DFT results

crystal  space group  method  formation energy [eV/atom]
LaYRh4In2  P-6m2  r2SCAN  -0.67
Ba2SrY3Ag3Sn3  Imm2  PBEsol  -0.45
Ag2ZnTiS4  I-4  SevenNet-0 (machine-learned potential)  -0.68
Zr4Co3RuSi4  P-1  SevenNet-l3i5 (machine-learned potential)  -0.82